First-principles data

Calculations on diamminecadmium chloride [Cmm2, orthorhombic] with r²SCAN+rVV10 yield a volume of the conventional unit cell of 260.5 Å³, a number of atoms in the cell of 22 and a volume per atom of 11.84 Å³.

Calculations on Be2SeI2 [I-4m2, tetragonal] with vdW-DF-cx yield a cell volume (10 atoms) of 250.7 Å³.

Calculations on Ce7Ni2O16 [I4/mmm, tetragonal] with r²SCAN+U yield a volume of the conventional unit cell (50 atoms) of 645.5 Å³.

With r²SCAN, we obtain for Ca3Ni3Ge [Cmcm] a conventional cell volume (Z = 4) of 549.9 Å³.

With PET-OMAD-S (machine-learned potential), we obtain for alpha-magnesium hydride a conventional cell volume of 60.17 Å³ and a number of formula units Z of 2.

With LDA, we obtain for ordered Sn0.25Ge0.75 [P3m1, trigonal] a unit-cell volume (4 atoms) of 98.08 Å³ and a volume per atom of 24.52 Å³.

With PBEsol, we obtain for Na6CTe [Pmmm] a unit cell volume of 251.6 Å³ and a number of formula units Z of 1.

Calculations on ordered Sn0.75Ge0.25 [I-42d, tetragonal] with rMS-RPBEl yield a unit-cell volume of 403.8 Å³ and a number of atoms in the cell of 16.

With MACE-MPA-0 (machine-learned potential), we obtain for In2PAs [P-4m2] a unit-cell volume (4 atoms) of 112.3 Å³.

With HSE06, we obtain for TlO3Cl [R3m, rhombohedral] (remark: doubtful: it relaxed to a cell whose proportions differ from the given one's by over 8%) a unit cell volume (hexagonal axes) of 282.0 Å³ and a number of formula units Z of 3.

With r²SCAN+rVV10, we obtain for Pb5Cu2(CO3)(SO4)3(OH)6 [Pmn2_1, orthorhombic] a volume of the unit cell (76 atoms) of 922.6 Å³.

With r²SCAN, we obtain for CsTb7Ni4Cu12Si14Sb2 [P4mm, tetragonal] a unit cell volume (40 atoms) of 674.0 Å³.

Calculations on MgInAl [P4/nmm] with PBEsol yield a volume of the unit cell (Z = 2) of 125.2 Å³.

Calculations on La3Mg2TaO9 [P21/c] with r²SCAN yield a cell volume V of 761.4 Å³ and a number of atoms in the cell of 60.

With rev-vdW-DF2, we obtain for antimony trisulfide [C2/m, monoclinic] a volume of the conventional unit cell of 494.0 Å³, a number of formula units Z of 4 and a volume per atom of 24.70 Å³.

With r²SCAN, we obtain for Zr3RhPd2Al3 [P-62m, hexagonal] a cell volume (Z = 1) of 158.0 Å³.

Calculations on CsSbTe2 [R3m, rhombohedral] with vdW-DF2 yield a unit cell volume (hexagonal axes, Z = 3) of 537.9 Å³ and a volume per atom of 44.82 Å³.

Calculations on GdPd [Cmcm, orthorhombic] with HSE06 yield a unit cell volume (8 atoms) of 185.1 Å³.

With r²SCAN, we obtain for RbNaCdSe2 [I-4m2, tetragonal] a unit-cell volume of 293.8 Å³ and a number of atoms in the cell of 10.

With PBEsol, we obtain for Hf2Zr3N5 [C2/m] a cell volume (20 atoms) of 232.3 Å³.

With PBE, we obtain for antifluorite magnesium stannide a volume of the conventional unit cell of 315.8 Å³ and a number of formula units Z of 4.

With SG4, we obtain for ZrTaAg [P4/nmm, tetragonal] a unit cell volume of 112.2 Å³, a number of formula units Z of 2 and a volume per atom of 18.70 Å³.

With PBEsol, we obtain for Cs3CuS [P63/mmc] a volume of the unit cell of 505.2 Å³ and a number of atoms in the cell of 10.

With r²SCAN, we obtain for Ru4Co2PdNi [Amm2] a conventional cell volume of 204.3 Å³ and a number of atoms in the cell of 16.

Calculations on Y4CuAu3 [Pmm2] with r²SCAN yield a volume of the unit cell of 186.4 Å³, a number of formula units Z of 1 and a volume per atom of 23.30 Å³.

With PBE, we obtain for Fe2IrPd [P4/mmm, tetragonal] a volume of the conventional unit cell of 54.30 Å³ and a number of atoms in the cell of 4.

Calculations on RuRhZnSn [F-43m] with PET-OMat-S (machine-learned potential) yield a cell volume V (Z = 4) of 245.4 Å³.

Calculations on Fr2Cs3RbH6 [Cm] with r²SCAN+SOC yield a unit cell volume of 769.9 Å³ and a number of atoms in the cell of 24.

Calculations on HfMnFe [Imma, orthorhombic] with r²SCAN yield a conventional cell volume (Z = 4) of 175.3 Å³.

Calculations on WO2S [P4/mmm, tetragonal] with PET-OMat-S (machine-learned potential) yield a cell volume V (4 atoms) of 70.66 Å³.

Calculations on GaTeCl [Pca2_1, orthorhombic] with HSE06+D3 yield a volume of the unit cell of 349.3 Å³, a number of formula units Z of 4 and a volume per atom of 29.11 Å³.

Calculations on Os3Ir2Cu3 [P-6m2, hexagonal] with r²SCAN yield a cell volume (8 atoms) of 107.0 Å³.